First-principles data

According to PBE0, a nearest-neighbor Hf<sub>La</sub>–V<sub>La</sub> pair in hexagonal lanthanum sesquioxide has a transition level above valence band (+1/0) of 1.08 eV, a transition level above valence band (0/-2) of 2.06 eV and a transition level above valence band (-2/-3) of 5.44 eV.
According to HSE06 hybrid DFT, the Al<sub>Hf</sub> defect in K<sub>2</sub>HfH<sub>6</sub> in P-62m, hexagonal has a transition level above valence band (+3/+1) of 1.05 eV, a transition level below conduction band (+3/+1) of 3.83 eV, a transition level above valence band (+1/-1) of 3.10 eV and a transition level below conduction band (+1/-1) of 1.78 eV.
According to r²SCAN with HSE06 band edges, the Co<sub>C</sub> defect in 4H-carborundum in P6<sub>3</sub>mc, hexagonal (Wyck. 2a, frac. coords. 0 0 0.19) has a transition level above valence band (+2/+1) of 0.53 eV, a transition level below conduction band (+2/+1) of 2.62 eV, a transition level above valence band (+1/0) of 2.38 eV, a transition level below conduction band (+1/0) of 0.76 eV, a transition level above valence band (0/-1) of 2.61 eV and a transition level below conduction band (0/-1) of 0.53 eV.
According to r²SCAN with HSE06 band edges, the H<sub>i</sub> defect in antiperovskite Mg<sub>3</sub>BiN has a transition level above valence band (+1/0) of 1.26 eV and a transition level below conduction band (+1/0) of 0.00 eV.
According to HSE06 hybrid DFT, the Bi<sub>i</sub> defect in Bi<sub>3</sub>InO<sub>6</sub> in R-3, rhombohedral has a transition level above valence band (+5/+3) of 0.94 eV, a transition level below conduction band (+5/+3) of 2.44 eV, a transition level above valence band (+3/+1) of 1.98 eV and a transition level below conduction band (+3/+1) of 1.40 eV.
At the HSE06 hybrid DFT level, S on O's site in BeSeO3·H2O in P212121 (site 4a at 0.21 0.83 0.88) (remark: further charges may be stable) shows a transition level above valence band (+2/0) of 1.00 eV, a transition level below conduction band (+2/0) of 5.58 eV, a transition level above valence band (0/-1) of 5.38 eV, a transition level below conduction band (0/-1) of 1.20 eV, a transition level above valence band (-1/-2) of 5.76 eV and a transition level below conduction band (-1/-2) of 0.82 eV.
At the HSE06 hybrid DFT level, a nearest-neighbor P<sub>Si</sub>–H<sub>i</sub> pair in elemental silicon (Si) shows a transition level above valence band (+2/0) of 0.14 eV and a transition level below conduction band (+2/0) of 1.00 eV.
According to r²SCAN with HSE06 band edges, vanadium substituting for copper in SrCuInS<sub>3</sub> in P2<sub>1</sub>/m, monoclinic has a transition level above valence band (+2/+1) of 0.92 eV, a transition level below conduction band (+2/+1) of 0.75 eV, a transition level above valence band (+1/0) of 1.26 eV, a transition level below conduction band (+1/0) of 0.40 eV, a transition level above valence band (0/-1) of 1.46 eV and a transition level below conduction band (0/-1) of 0.21 eV.
At the r²SCAN with HSE06 band edges level, the Gd<sub>Nd</sub> defect in PbFCl-type NdSF (remark: 4f levels left out) shows a transition level above valence band (+1/0) of 0.06 eV and a transition level below conduction band (+1/0) of 2.09 eV.
According to r²SCAN with HSE06 band edges, the La<sub>Ba</sub> defect in ordered Ba<sub>0.75</sub>Sr<sub>0.25</sub>O in Cmmm, orthorhombic (4f site at (0.25, 0.25, 0.5)) (remark: further charges may be stable) has a transition level above valence band (+1/0) of 3.40 eV and a transition level below conduction band (+1/0) of 0.00 eV.
At the HSE06 hybrid DFT level, the H<sub>i</sub> defect in AgCuGa<sub>2</sub>Se<sub>4</sub> in I-4, tetragonal (remark: further charges may be stable) shows a transition level above valence band (+1/-1) of 1.21 eV and a transition level below conduction band (+1/-1) of 0.10 eV.
According to r²SCAN with HSE06 band edges, Mg on the Al site in hexagonal La3ZnAlS7 in P6_3 has a transition level above valence band (+1/0) of 0.46 eV, a transition level below conduction band (+1/0) of 2.85 eV, a transition level above valence band (0/-1) of 0.49 eV and a transition level below conduction band (0/-1) of 2.82 eV.
According to HSE06 hybrid DFT, the V<sub>O</sub> defect in Ba<sub>2</sub>GaNbO<sub>6</sub> in Fm-3m, cubic has a transition level above valence band (+2/+1) of 3.32 eV, a transition level below conduction band (+2/+1) of 1.49 eV, a transition level above valence band (+1/0) of 3.40 eV, a transition level below conduction band (+1/0) of 1.41 eV, a transition level above valence band (0/-1) of 3.98 eV and a transition level below conduction band (0/-1) of 0.83 eV.
According to HSE06 hybrid DFT, the C<sub>N</sub> defect in CaMg<sub>3</sub>SiN<sub>4</sub> in I4<sub>1</sub>/a, tetragonal (16f site at (0.05, 0.43, 0.7)) has a transition level above valence band (+1/0) of 0.82 eV, a transition level below conduction band (+1/0) of 2.88 eV, a transition level above valence band (0/-1) of 1.52 eV and a transition level below conduction band (0/-1) of 2.18 eV.
According to r²SCAN with HSE06 band edges, the Re<sub>Mo</sub> defect in layered hexagonal MgMoN<sub>2</sub> has a transition level above valence band (+1/0) of 1.17 eV.
At the HSE06 hybrid DFT level, the V<sub>Zn</sub> defect in barium zinc diphosphate (BaZnP<sub>2</sub>O<sub>7</sub>) in P-1, triclinic (remark: further charges may be stable) shows a transition level above valence band (+2/0) of 1.03 eV, a transition level below conduction band (+2/0) of 5.48 eV, a transition level above valence band (0/-1) of 1.47 eV, a transition level below conduction band (0/-1) of 5.04 eV, a transition level above valence band (-1/-2) of 1.66 eV and a transition level below conduction band (-1/-2) of 4.85 eV.
At the HSE06 hybrid DFT level, Ca on Bi's site in Ca2AgBiS4 in Fmm2 (remark: further charges may be stable) shows a transition level above valence band (0/-1) of 0.00 eV and a transition level below conduction band (0/-1) of 1.31 eV.
According to r²SCAN with HSE06 band edges, the Mg<sub>In</sub> defect in ordered In<sub>0.75</sub>Al<sub>0.25</sub>P in P-43m, cubic has a transition level above valence band (0/-1) of 0.08 eV and a transition level below conduction band (0/-1) of 1.92 eV.
According to PBE0, the V<sub>Sn</sub> defect in tetragonal rutile tin(IV) oxide (remark: v_Sn(0) can rearrange into a lower defect; the host may rearrange around v_Sn(0); the host may rearrange around v_Sn(-1); v_Sn can rearrange into a lower defect) has a transition level above valence band (0/-1) of 2.31 eV.
According to r²SCAN with HSE06 band edges, interstitial Sb in Li3HoSb2 in P-3m1 (remark: further charges may be stable; 4f levels left out) has a transition level above valence band (0/-1) of 0.01 eV and a transition level below conduction band (0/-1) of 0.13 eV.
According to r²SCAN with HSE06 band edges, the H<sub>i</sub> defect in Cs<sub>3</sub>Y(PO<sub>4</sub>)<sub>2</sub> in P2<sub>1</sub>, monoclinic has a transition level above valence band (+1/-1) of 4.22 eV and a transition level below conduction band (+1/-1) of 2.03 eV.
According to r2SCAN meta-GGA, Zn on In's site next to Zr on In's site in bixbyite In2O3 in Ia-3 has a transition level above valence band (+2/+1) of -0.37 eV and a transition level above valence band (+1/0) of 0.17 eV.
According to r²SCAN with HSE06 band edges, Cu vacancy in Y3CuGeS7 in P63 has a transition level above valence band (+1/-1) of 0.31 eV and a transition level below conduction band (+1/-1) of 2.55 eV.
At the HSE06 hybrid DFT level, the Al<sub>i</sub> defect in 2H-moly disulfide in P6<sub>3</sub>/mmc, hexagonal (remark: further charges may be stable) shows a transition level above valence band (+3/+2) of 0.15 eV, a transition level below conduction band (+3/+2) of 1.30 eV, a transition level above valence band (+2/+1) of 0.47 eV, a transition level below conduction band (+2/+1) of 0.99 eV, a transition level above valence band (+1/0) of 1.36 eV and a transition level below conduction band (+1/0) of 0.09 eV.
According to r²SCAN+rVV10 with HSE06 band edges, the Se<sub>Cl</sub> defect in actinium(III) chloride (AcCl<sub>3</sub>) in P6<sub>3</sub>/m, hexagonal (remark: further charges may be stable) has a transition level above valence band (0/-1) of 2.76 eV and a transition level below conduction band (0/-1) of 3.61 eV.
At the HSE06 hybrid DFT level, the N<sub>S</sub> defect in TbHo<sub>3</sub>S<sub>6</sub> in P2<sub>1</sub>/m, monoclinic (Wyckoff position 2e at (0.4, 0.25, 0.56)) (remark: further charges may be stable; 4f levels left out) shows a transition level above valence band (0/-1) of 0.14 eV and a transition level below conduction band (0/-1) of 1.75 eV.
According to r²SCAN+rVV10 with HSE06 band edges, P on Zn's site in Sr2ZnP2 in Ibam (remark: further charges may be stable) has a transition level above valence band (+3/+1) of 0.27 eV, a transition level below conduction band (+3/+1) of 1.13 eV, a transition level above valence band (+1/0) of 0.74 eV, a transition level below conduction band (+1/0) of 0.66 eV, a transition level above valence band (0/-1) of 0.85 eV and a transition level below conduction band (0/-1) of 0.55 eV.
At the r²SCAN+rVV10 with HSE06 band edges level, Nb on Mo's site in Cu2MoS4 in P-42m shows a transition level above valence band (0/-1) of 0.76 eV and a transition level below conduction band (0/-1) of 1.07 eV.
According to PBE0, a nearest-neighbor Ge<sub>Al</sub>–V<sub>Al</sub> pair in aluminium nitride (AlN) has a transition level above valence band (+2/+1) of 0.63 eV, a transition level above valence band (+1/0) of 1.77 eV, a transition level above valence band (0/-1) of 2.38 eV and a transition level above valence band (-1/-2) of 2.78 eV.
At the DD-RSH-CAM level, the Sr<sub>Ca</sub> defect in SrCaNF in R3m, rhombohedral shows a transition level above valence band (0/-2) of 3.32 eV and a transition level below conduction band (0/-2) of 0.39 eV.
According to r²SCAN+rVV10 with HSE06 band edges, the Sb<sub>Ge</sub> defect in Ba<sub>2</sub>GeTe<sub>2</sub>Se<sub>2</sub> in P2<sub>1</sub>/m, monoclinic has a transition level above valence band (+1/0) of 0.48 eV, a transition level below conduction band (+1/0) of 1.07 eV, a transition level above valence band (0/-1) of 0.80 eV and a transition level below conduction band (0/-1) of 0.75 eV.
According to r²SCAN with HSE06 band edges, vanadium substituting for magnesium in SrMg<sub>3</sub>TiN<sub>4</sub> in I4<sub>1</sub>/a, tetragonal (16f site at (0.02, 0.41, 0.06)) has a transition level above valence band (+3/+2) of 1.71 eV, a transition level below conduction band (+3/+2) of 1.88 eV, a transition level above valence band (+2/+1) of 2.02 eV, a transition level below conduction band (+2/+1) of 1.58 eV, a transition level above valence band (+1/0) of 2.95 eV and a transition level below conduction band (+1/0) of 0.65 eV.